Calculated properties

When InSeO3Cl in P21/m is calculated with SevenNet-0 (machine-learned potential), the unit-cell volume (12 atoms) is 224.6 Å³.

We ran GFN1-xTB (tight binding) on Pb4HgTe5 in I4/mmm, tetragonal and found that its unit-cell volume (Z = 2) is 593.5 Å³ and its volume per atom is 29.67 Å³.

We ran vdW-DF-C09 on V2NbCu3 in P4/mmm, tetragonal and found that its unit-cell volume (Z = 1) is 77.72 Å³.

We ran WC on niobium trialuminide in Pmm2, orthorhombic and found that its unit-cell volume is 64.90 Å³, its number of atoms in the cell is 4 and its volume per atom is 16.23 Å³.

When La6RuPd2 in P21/c is calculated with r2SCAN meta-GGA, the unit-cell volume (Z = 2) is 562.9 Å³.

When MnRh in Pm-3m is calculated with r2SCAN meta-GGA, the unit-cell volume (2 atoms) is 27.94 Å³.

When CoIr2Ni5Si8 in Pm is calculated with r2SCAN meta-GGA, the unit-cell volume (16 atoms) is 200.3 Å³ and the volume per atom is 12.52 Å³.

When MnTiMoO6 in P42nm is calculated with r2SCAN+U, the unit-cell volume is 191.3 Å³ and the number of atoms in the cell is 18.

When Pd2ScTe3 in P-3m1, trigonal is calculated with TM (remark: doubtful: it relaxed to a cell whose proportions differ from the given one's by over 8%), the unit-cell volume (12 atoms) is 278.4 Å³ and the volume per atom is 23.20 Å³.

When GdCu3Fe4O12 in Im-3 is calculated with r2SCAN+U, the unit-cell volume is 401.6 Å³ and the number of atoms in the cell is 40.

We ran r2SCAN+rVV10 on Ba2BiNbO6 in R-3, rhombohedral and found that its unit-cell volume (hexagonal axes, 30 atoms) is 468.6 Å³.

When SnGeSc2Te5 in R3m, rhombohedral is calculated with rev-vdW-DF2, the unit-cell volume (hexagonal axes) is 810.0 Å³ and the number of atoms in the cell is 27.